Ca₂Ge₄Ir₃Ni (P4̄m2) / r²SCAN (remark: metallic, and in good metals electrons carry most of the heat) / B/G: 4.38 / speed of sound (longitudinal): 4.29 km/s / v_t: 1.79 km/s / average sound velocity: 2.03 km/s / T_Debye: 232 K / glass limit of κ_lat: 0.65 W/m·K
Ca₄Se₅Sn (C2/m), electrons as charge carriers / HSE06+SOC / Seebeck coefficient at 300 K and a carrier concentration of 1e+18 cm⁻³: -490 μV K⁻¹ / Seebeck coefficient at 300 K and a carrier concentration of 1e+19 cm⁻³: -297 μV K⁻¹ / Seebeck coefficient at 300 K and a carrier concentration of 1e+20 cm⁻³: -125 μV K⁻¹ / Seebeck coefficient at 300 K and a carrier concentration of 1e+21 cm⁻³: -39 μV K⁻¹
BBaNaS₃ (C2/m) / r²SCAN+rVV10 / magnetic moment: 0.00 μ_B/atom
Cs₂F₄Mn (I4/mmm) / r²SCAN+U / hull distance: 0.0 meV/atom / mass density: 4.76 g cm⁻³
MoO₄Sr (Cmcm) / HSE / calculated E_g (direct): 5.45 eV / calculated E_g (with SOC): 5.45 eV
wurtzite GaN (P63mc), Cd on Ga's site next to a vacancy of Ga / HSE (remark: Cd_Ga–v_Ga(+1) can rearrange into a lower defect; the host may rearrange around Cd_Ga–v_Ga(+1); Cd_Ga–v_Ga can rearrange into a lower defect) / complex binding energy for Cd(Ga)⁰ + V(Ga)⁺ → (Cd(Ga)-V(Ga))⁺ (positive if bound): 1.65 eV
YMgRhPt (F-43m) / r²SCAN (remark: elastically unstable) / elastic tensor component C11: 93.6 GPa / elastic tensor component C12: 136 GPa / elastic tensor component C44: 47.8 GPa
Cd₂Hg₂Mg₂S₄SeTe (Cm), superlattice with 1/1 periodicity / B1WC / calculated E_g: 1.54 eV
PtTiVZn (F4̄3m) / r²SCAN / bulk modulus B_0: 174 GPa
PbGeI4 (C2/m), Al substituting for Pb, 25% Al / LDA / calculated widest DOS gap near the Fermi level E_F: 1.381 eV / calculated ε(lowest unoccupied) − ε(highest occupied): 0.066 eV
Cu6Zn3As4S12 (R3), Cu vacancy, site 9b at 0.04 0.59 0 / HSE / ε(0/−) − E_v: 0.07 eV / E_c − ε(0/−): 1.57 eV
MgZn2O3 (Immm) / r²SCAN / rigidity modulus: 90 GPa / Young's modulus: 231 GPa
UNiGa5 (P4/mmm) / r²SCAN / ε″ (interband, 0.5 eV): 44 / ε″ (interband, 0.75 eV): 34 / ε″ (interband, 1 eV): 37 / ε″ (interband, 1.25 eV): 34 / ε″ (interband, 1.5 eV): 31 / ε″ (interband, 2 eV): 30
CGa₂La₂Ru₂ (C2/m) / r²SCAN / absorption cross section per particle volume (C_abs/V) for a small sphere immersed in water, 400 to 700 nm: 13 μm²/μm³ / absorption cross section per particle volume (C_abs/V) for a small sphere immersed in water, 700 to 1350 nm: 5.6 μm²/μm³
O₁₀Sc₂Se₂Te (P2₁/c), at T = 300 K / r²SCAN / phonon frequency below which 50% of the heat is carried for a grain size of 100 nm: 47 1/cm / phonon frequency below which 90% of the heat is carried for a grain size of 100 nm: 289 1/cm
Ac₂O₅Re (I4/m) / r²SCAN shifted to the HSE06 gap / RI (long-wavelength limit): 2.22 / high-frequency relative permittivity: 4.95 / optical constant n at 589 nm: 2.36 / optical birefringence (λ → ∞): 0.152 / Δn at 589 nm: 0.163 / absorption threshold for vertical transitions at α = 1 μm⁻¹: 2.26 eV